Formula; Symmetry; System; Functional; Remark; Result
La15In4Ga; P4/mmm; -; DFT-r2SCAN; -; "relative change in magnetic moment per unit volumetric strain, (dM/M)/(dV/V) 13.3; hydrostatic bulk modulus 36.0 GPa"
Y3NbRu4; P4/mmm; -; DFT-r2SCAN; -; ΔHf -0.3 eV atom⁻¹
1:2 ordered perovskite Ba3MgTa2O9; -; antisite Ta on the Mg sublattice; r²SCAN with HSE06 band edges; further charges may be stable; "number of unpaired electrons (q = +3) 0.00; number of unpaired electrons (q = +2) 1"
Th2Zn17-type Gd2Fe17; -; -; DFT-r2SCAN; -; "minimum Fe–Fe interatomic distance 2.39 Å; nearest-neighbour bond length d(Gd–Fe) 3.01 Å"
Hf2MoO6; C2/m; -; DFT-r2SCAN; -; ΔHf -3.2 eV atom⁻¹
KTlBa2F8; P2/m; -; DFT-r2SCAN; -; ΔE(VB1–VB2) 0.28 eV
TiWSn2; P-3m1; -; DFT-r2SCAN; -; "mass density 8.08 g/cm^3; signed distance to the hull of all other phases (positive above) 104 meV per atom; cohesive energy 4.88 eV atom⁻¹; Fermi-level density of states 0.32 per eV per atom"
Na3Pa2NpSe6; C2/m; -; r²SCAN+rVV10; -; net magnetic moment μ 0.7 μB/atom
Pt2NiCuAl2; R3m; sheared by +6.75% between the [1-100] and [11-20] axes; DFT-r2SCAN; -; "near-Fermi-level density of states (DOS, window half-width ≈ 0.2 eV) 0.473 states/eV per atom; strain energy 1.342 meV per atom; τ_shear 0.413 GPa"
RbTlCa2F6; Fm-3m; -; DFT-r2SCAN; -; V/N 18 Å³/atom
TiWVC3; P3m1; -; DFT-HSE06; without LO-TO splitting; maximum zone-center phonon frequency (no LO-TO splitting) 703 cm^-1
Ba2CmTiO6; Fm-3m; -; DFT-r2SCAN; -; V/N 15 Å³/atom
Cs(H3PO4)(H2PO4); P2_1/c; -; DFT-r2SCAN; -; "electron effective mass along an axis tilted 10 degrees from [101] 0.52 mₑ; effective mass of electrons in the plane perpendicular to that direction 0.51 mₑ"
Ag4Zn3Al2; P-1; -; DFT-r2SCAN; -; "modulus of elasticity in shear 44.2 GPa; Young's modulus E 116 GPa; Poisson's ratio 0.32; mass density 8.02 g/cm^3; hydrostatic bulk modulus 105 GPa; universal anisotropic index 0.31"
Co2SnGe; P2_1/c; -; DFT-r2SCAN; -; ρλ figure of merit along the worst transport axis 27.4 ×10⁻¹⁶ Ω m²
Zr2Ta2MoC5 (010); Imm2; 6.8 Å thin film; DFT-r2SCAN; -; "average nearest-neighbor distance 2.185 Å; distance between the top and bottom atomic planes of the slab 4.681 Å; minimum atomic pair distance r_min 1.993 Å"
CuPd2F6; C2/c; -; r²SCAN with spin–orbit coupling; -; "Cu orbital magnetic moment (spin quantization axis along b) 0.026 μ_B; Cu orbital moment for magnetization along [0.77 0 1] 0.029 μ_B"
MnScInSe3; Cmcm; -; r²SCAN+rVV10; -; net magnetic moment μ 0.0 μB/atom
CuMg2GaS4; I-42m; H interstitial; r²SCAN with HSE06 band edges; -; "no-phonon line energy for hole trapping by the defect in charge state 0 1.55 eV; relaxation energy for hole capture in charge state 0 1.10 eV"
Ca4TiN4; P-1; S on N's site, site 2i at 0.12 0.17 0.57; r²SCAN with HSE06 band edges; further charges may be stable; "number of unpaired electrons (q = +1) 0.00; number of unpaired electrons (q = 0) 1"
Yb7Ni4Sn13; P4/m; -; DFT-r2SCAN; -; "Vzz(Ni) -2.55 ×10²¹ V/m²; ηQ(Ni) 0.42; absolute value of the nuclear quadrupole coupling constant of nickel 9.99 MHz; highest Ni NQR frequency 5.14 MHz"
alpha-Se2Br2; -; -; r²SCAN+rVV10; -; "hull distance 1 meV per atom; cohesive energy 2.19 eV atom⁻¹; mass density 4.41 g/cm^3"
Nb5AlSb2; I4/mcm; -; DFT-r2SCAN; -; "ε2^inter(0.5 eV) 75; ε2^inter(0.75 eV) 53; ε2^inter(1 eV) 40; ε2^inter(1.25 eV) 35; ε2^inter(1.5 eV) 29; ε2^inter(2 eV) 23"
ZrNbCu; P4/nmm; -; DFT-r2SCAN; -; "ε′(633 nm) 2.6; imaginary dielectric function ε2(633 nm) 26"